Simulation summary

| Crystal | Space group | Functional | Remark | Result |
|---|---|---|---|---|
| FeCoPdNi | Pmmm | PBE | - | unit cell volume (4 atoms) 49.34 Å³ |
| orthorhombic ordered InP0.25As0.75 | Pmm2, No. 25 | r2SCAN | - | unit-cell volume (8 atoms) 222.2 Å³ |
| W2GeSi3 | P4mm | MACE-MPA-0 (machine-learned potential) | - | cell volume V 83.38 Å³; number of formula units Z 1 |
| triclinic Fe11CaO16 | P1, No. 1 | r2SCAN+U | - | cell volume 313.6 Å³; number of formula units Z 1 |
| MgAg2SiS4 | P-42m | PBEsol | - | unit cell volume 168.1 Å³; number of formula units Z 1 |
| trigonal B6P2AsSb3 | P3m1, No. 156 | PBEsol | - | unit cell volume (12 atoms) 179.8 Å³ |
| tetragonal In2CuAsTe2 | I-4m2, No. 119 | PET-OMAD-S (machine-learned potential) | - | cell volume (12 atoms) 351.0 Å³ |
| trigonal Hg2CdSeTe2 | P3m1, No. 156 | Stillinger-Weber (force field) | - | unit-cell volume 190.0 Å³; number of formula units Z 1 |
| orthorhombic CrCl2 | Pnnm, No. 58 | revPBE | it relaxed far from the starting structure | cell volume V (6 atoms) 265.2 Å³ |
| cubic AlBe4Pt | F-43m, No. 216 | r2SCAN | - | unit cell volume (Z = 4) 236.6 Å³ |
| monoclinic Sc3LaAs4Te4 | Pm, No. 6 | r2SCAN | - | cell volume V (12 atoms) 290.7 Å³ |
| Hf2NbSnS8 | P2/m | r2SCAN+D3(BJ) | - | conventional cell volume 261.4 Å³; number of formula units Z 1 |
| tetragonal Ti2GeO6 | P42/mnm, No. 136 | HSE06 | - | volume of the conventional unit cell (Z = 2) 179.6 Å³ |
| CsKCu4P2 | R3m | HSE06 | - | unit cell volume (hexagonal axes) 664.1 Å³; number of formula units Z 3; volume per atom 27.67 Å³ |
| Fe5Co2PdNi2 | P4/mmm | PET-OMat-S (machine-learned potential) | - | unit cell volume 119.9 Å³; number of atoms in the cell 10 |
| LiFeZnP2 | P-4m2 | r2SCAN | - | cell volume (5 atoms) 82.95 Å³; volume per atom 16.59 Å³ |
| orthorhombic Cs2SO4 | Pnma, No. 62 | B3LYP | - | conventional cell volume (28 atoms) 607.9 Å³ |
| monoclinic TiBaO2F2 | Cc, No. 9 | r2SCAN | - | unit cell volume 343.7 Å³; number of formula units Z 4 |
| HfZr2Ti3H6 | Pm | SevenNet-l3i5 (machine-learned potential) | - | unit cell volume 138.5 Å³; number of atoms in the cell 12 |
| AuCu3-type In3Sc | Pm-3m, No. 221 | r2SCAN | - | cell volume 90.13 Å³; number of formula units Z 1 |
| rhombohedral Ga3Ni2Li3 | R-3m, No. 166 | r2SCAN | - | unit cell volume (hexagonal axes, Z = 3) 307.4 Å³ |
| orthorhombic WUB4 | Cmmm, No. 65 | r2SCAN | - | unit cell volume (24 atoms) 253.9 Å³ |
| trigonal B4P3Sb | P3m1, No. 156 | HSE06 | - | conventional cell volume (Z = 1) 104.4 Å³; volume per atom 13.06 Å³ |
| cubic NbYBa2O6 | Fm-3m, No. 225 | CHGNet 0.3.0 (machine-learned potential) | - | unit cell volume 628.7 Å³; number of formula units Z 4 |
| cubic AgY2Mg | Fm-3m, No. 225 | PBEsol | - | unit cell volume 393.0 Å³; number of formula units Z 4 |
| monoclinic Na2HOBr | P21/m, No. 11 | MACE-MPA-0+D3(BJ) (machine-learned potential) | - | unit cell volume 163.3 Å³; number of atoms in the cell 10; volume per atom 16.33 Å³ |
| rhombohedral BiMgLi | R-3m, No. 166 | PBEsol | - | unit cell volume (hexagonal axes, 18 atoms) 462.4 Å³ |
| monoclinic Ca2P2S6 | P21/c, No. 14 | r2SCAN+rVV10 | - | unit cell volume (Z = 2) 433.8 Å³ |
| tetragonal TiCaO3 | P4mm, No. 99 | PBEsol | doubtful: it relaxed to a cell whose proportions differ from the given one's by over 8% | unit cell volume 58.44 Å³; number of atoms in the cell 5; volume per atom 11.69 Å³ |
| monoclinic Pd7Ca3P4 | C2/m, No. 12 | r2SCAN | - | volume of the conventional unit cell (28 atoms) 470.4 Å³ |
| AlB2-type Ni2Th | - | r2SCAN+rVV10 | - | unit cell volume (3 atoms) 53.64 Å³ |
| monoclinic NbMg2N3 | P21/c, No. 14 | r2SCAN | - | conventional cell volume 252.7 Å³; number of formula units Z 4 |